Na4NI (P-6m2); DFT-PBE; cell volume V (Z = 1) 153.6 Å³
Y7NbMo8F48 (P-1); r²SCAN+U; unit-cell volume (64 atoms) 1083 Å³
ordered Cs0.6Li0.4Cl (Imm2); MS-PBEl; unit cell volume 640.6 Å³; number of atoms in the cell 20
TaSi3C2Ge2 (Cmm2); PET-MAD-S 1.6 (machine-learned potential); unit cell volume 250.6 Å³; number of atoms in the cell 16
BaPbTi2O6 (Amm2); DFT-PBEsol; volume of the conventional unit cell 251.8 Å³; number of atoms in the cell 20
SrAg2GeS4 (I-42m); DFT-r2SCAN; unit-cell volume 360.6 Å³; number of formula units Z 2
CsRbNa2O2 (P4/nmm); DFT-r2SCAN; unit cell volume 231.5 Å³; number of formula units Z 2
Ag7Ge (Fm-3m); PET-OMAD-S (machine-learned potential); cell volume V (Z = 4) 534.9 Å³
V4W (R-3m); r²SCAN+SOC; cell volume V (hexagonal axes, Z = 3) 206.5 Å³; volume per atom 13.77 Å³
RuRh2Zn (P4/mmm); DFT-r2SCAN; unit cell volume 54.04 Å³; number of formula units Z 1
lanthanum orthoantimonate (I4_1/a); DFT-HSE06; unit cell volume (24 atoms) 343.2 Å³; volume per atom 14.30 Å³
Ag2AlF5 (Immm); DFT-PBEsol; cell volume 205.2 Å³; number of atoms in the cell 16
K2LiFeF6 (P-3m1); SevenNet-0 (machine-learned potential); unit cell volume (Z = 1) 150.8 Å³
scheelite-type calcium molybdate (I4_1/a); PBEsol, at 300 K with vibrations, on the crystal relaxed again in that; volume of the conventional unit cell 311.3 Å³; number of formula units Z 4
Hf3Zr2WSi6C12 (P31m); DFT-r2SCAN; volume of the conventional unit cell 309.9 Å³; number of formula units Z 1
MgMn6Sn6 (P6/mmm); PET-OMat-S (machine-learned potential); unit cell volume 229.5 Å³; number of formula units Z 1